formula; space group; theory; result
monoclinic Lu4N2S3; No. 12; r²SCAN; "cell volume V 354.1 Å³; number of atoms in the cell 18; volume per atom 19.67 Å³"
monoclinic ordered Hf0.5Ti0.5N; No. 12; GGA-PBEsol; "unit cell volume 250.4 Å³; number of atoms in the cell 24"
Mn3Sn; P63/mmc; r²SCAN+rVV10; "unit cell volume 130.4 Å³; number of atoms in the cell 8"
orthorhombic Cu2K2GeS4; No. 21; HSE; "conventional cell volume 393.3 Å³; number of atoms in the cell 18"
orthorhombic Al4Ga3Zn; No. 44; GGA-PBEsol; "unit cell volume 270.9 Å³; number of atoms in the cell 16"
rhombohedral Co3Mn2Sb2; No. 160; GGA-PBE; "unit cell volume (hexagonal axes) 308.9 Å³; number of atoms in the cell 21; volume per atom 14.71 Å³"
orthorhombic SnHfO4; No. 65; PET-OMat-S (machine-learned potential); "cell volume (Z = 2) 152.2 Å³; volume per atom 12.69 Å³"
monoclinic La2WO7; No. 15; r²SCAN+rVV10; "conventional cell volume 1128 Å³; number of formula units Z 8; volume per atom 14.10 Å³"
trigonal Mo2WS4Se2; No. 156; rev-vdW-DF2; "unit-cell volume (Z = 1) 173.7 Å³; volume per atom 19.30 Å³"
orthorhombic cadmium telluride; No. 62; PET-MAD-S 1.6 (machine-learned potential); unit cell volume (Z = 4) 276.9 Å³
FeB-type zirconium monogermanide; -; r²SCAN; "unit cell volume 150.4 Å³; number of formula units Z 4"
rhombohedral SnPb3Se3Te; No. 160; GGA-PBEsol; volume of the unit cell (hexagonal axes, Z = 3) 697.3 Å³
tetragonal Ga2Ni3IrMn2; No. 115; LDA; "cell volume (8 atoms) 93.81 Å³; volume per atom 11.73 Å³"
monoclinic ZrInAgSe3; No. 11; SCAN+rVV10; "unit cell volume 299.8 Å³; number of atoms in the cell 12; volume per atom 24.98 Å³"
AgCu5; Pmmm; EAM (force field); conventional cell volume (6 atoms) 78.68 Å³
monoclinic Sn2Ge3Si3; No. 6; GGA-PBE; "conventional cell volume 201.4 Å³; number of formula units Z 1"
wurtzite AlN; P63mc; MACE-MPA-0 (machine-learned potential); "unit cell volume 42.71 Å³; number of formula units Z 2"
tetragonal Pd6HfSc; No. 123; mBEEF; "cell volume 124.1 Å³; number of atoms in the cell 8"
tetragonal PtMg2LaGe; No. 107; r²SCAN; "unit cell volume 218.2 Å³; number of formula units Z 2"
ZnSi2Te; I-42d; HSE06+D3; "cell volume (16 atoms) 379.0 Å³; volume per atom 23.69 Å³"
hexagonal iridium; No. 194; r²SCAN+rVV10; "unit-cell volume 57.02 Å³; number of atoms in the cell 4"
trigonal AlScBN3; No. 156; r²SCAN; cell volume V (Z = 1) 61.23 Å³
tetragonal InTl2Ca; No. 123; r²SCAN; "unit cell volume 109.3 Å³; number of atoms in the cell 4"
hexagonal GdLaF6; No. 187; HSE; volume of the unit cell (8 atoms) 104.2 Å³